DFT results

Cu₂ZnSiTe₄(001) (I4̄2m) on an AlSb(110) (F4̄3m) substrate by r²SCAN+rVV10 → ideal work of separation (W_sep) 0.497 J/m², minimum interfacial distance 2.40 Å, interface dipole -0.124 eV
Fe(110) (Im3̄m) on a K₃AuO(110) (Pm3̄m) substrate by r²SCAN+rVV10 (remark: this method failed a lab check: work of separation) → ideal work of separation (W_sep) 0.54 J/m²
PtCoO₂(011̄2) (R3̄m) on a SrTiO₃(110) (Pm3̄m) substrate by r²SCAN+rVV10 (remark: this method failed a lab check: work of separation) → ideal work of separation (W_sep) 0.898 J/m²
Zn(0001) (P6₃/mmc) on a Rb₂HgO₂(001) (I4/mmm) substrate by r²SCAN+rVV10 (remark: this method failed a lab check: work of separation) → ideal work of separation (W_sep) 0.28 J/m²
VTc(110) (Pm3̄m) on a NbIr(110) (P4/mmm) substrate by r²SCAN+rVV10 → ideal work of separation (W_sep) 5.48 J/m², minimum interfacial distance 2.44 Å, work function of VTc minus that of NbIr 0.18 eV
ScF₃(110) (Pm3̄m) on a K₂Te(110) (Fm3̄m) substrate by r²SCAN+rVV10 → ideal work of separation (W_sep) 0.750 J/m², minimum interfacial distance 2.60 Å, interface dipole 2.35 eV
SnO(001) (P4/nmm) on a Sr₂Nb₂O₇(010) (Cmc2₁) substrate by r²SCAN+rVV10 → ideal work of separation (W_sep) 0.36 J/m², minimum interfacial distance 3.46 Å, interface dipole -0.02 eV
Rh(001) deposited on HfO₂(001) (tetragonal zirconia type) by r²SCAN+rVV10 (remark: this method failed a lab check: a work of adhesion's change between two substrates) → separation work 1.75 J/m², work of adhesion (limited to the metal's work of cohesion) 1.75 J/m², equilibrium contact angle 116 °
MgS(100) (Fm3̄m) on a HfO₂(001) (P4₂/nmc) substrate by r²SCAN+rVV10 → ideal work of separation (W_sep) 1.64 J/m², minimum interfacial distance 1.99 Å, interface dipole -0.849 eV
RbTbS₂(101̄4) (R3̄m) on a Mg₂Si(111) (Fm3̄m) substrate by r²SCAN+rVV10 → ideal work of separation (W_sep) 0.689 J/m², minimum interfacial distance 2.53 Å, interface dipole -0.827 eV
HfGeTe₄(010) (Cmc2₁) on a CsO(011) (Immm) substrate by r²SCAN+rVV10 → ideal work of separation (W_sep) 0.26 J/m², minimum interfacial distance 3.65 Å, interface dipole 2.63 eV
Mg(0001) (P6₃/mmc) on a TaB₂(101̄1) (P6/mmm) substrate by r²SCAN+rVV10 → ideal work of separation (W_sep) 1.92 J/m², minimum interfacial distance 2.31 Å, work function of Mg minus that of TaB₂ -0.588 eV
Sr₃Sn₂O₇(100) (Cmcm) on a Te(101̄0) (P3₁21) substrate by r²SCAN+rVV10 → ideal work of separation (W_sep) 0.42 J/m², minimum interfacial distance 2.23 Å, interface dipole -1.55 eV
Y₅Si₃(0001) (P6₃/mcm) on an Au(110) (Fm3̄m) substrate, lattice match 2 by r²SCAN+rVV10 → ideal work of separation (W_sep) 3.82 J/m², minimum interfacial distance 2.40 Å, work function of Y₅Si₃ minus that of Au -2.61 eV
TaRu(101) (P4/mmm) on a TeO₂(101) (P4₁2₁2) substrate by r²SCAN+rVV10 (remark: this method failed a lab check: work of separation) → ideal work of separation (W_sep) 3.72 J/m²
Pt(100) (Fm3̄m) on a PaAs(100) (Fm3̄m) substrate by r²SCAN+rVV10 → ideal work of separation (W_sep) 4.33 J/m², minimum interfacial distance 2.53 Å, work function of Pt minus that of PaAs 2.44 eV
Sr₃SnO(110) (Pm3̄m) on a SrSn(010) (Cmcm) substrate by r²SCAN+rVV10 → ideal work of separation (W_sep) 0.582 J/m², minimum interfacial distance 3.29 Å, work function of Sr₃SnO minus that of SrSn -0.237 eV
P4/n SrBr2(001) on Fd-3m Si(100), fit 2 by r²SCAN+rVV10 → ideal work of separation (W_sep) 0.599 J/m², minimum interfacial distance 2.34 Å, interface dipole -1.39 eV
BaO(100) (Fm3̄m) on a SrTiO₃(100) (Pm3̄m) substrate by r²SCAN+rVV10 → ideal work of separation (W_sep) 2.95 J/m², minimum interfacial distance 1.98 Å, interface dipole -2.88 eV
TaO₂(100) (P4₂/mnm) on a TaN(101̄0) (P6̄m2) substrate, lattice match 3 by r²SCAN+rVV10 → ideal work of separation (W_sep) 2.46 J/m², minimum interfacial distance 2.05 Å, work function of TaO₂ minus that of TaN -1.26 eV
Cu(111) (Fm3̄m) on a GaP(111)B (F4̄3m) substrate by r²SCAN+rVV10 (remark: this method failed a lab check: work of separation) → ideal work of separation (W_sep) 2.18 J/m²
Al(111) (Fm3̄m) on a Sb₂TeSe₂(0001) (R3m) substrate by r²SCAN+rVV10 (remark: this method failed a lab check: work of separation) → ideal work of separation (W_sep) 0.481 J/m²
ThSe(100) (Fm3̄m) on a Cu₁₅Si₄(100) (I4̄3d) substrate by r²SCAN+rVV10 → ideal work of separation (W_sep) 1.94 J/m², minimum interfacial distance 2.39 Å, work function of ThSe minus that of Cu₁₅Si₄ -2.09 eV
PtSn(101̄0) (P6₃/mmc) on a Pb(110) (Fm3̄m) substrate by r²SCAN+rVV10 → ideal work of separation (W_sep) 1.27 J/m², minimum interfacial distance 2.85 Å, work function of PtSn minus that of Pb 0.63 eV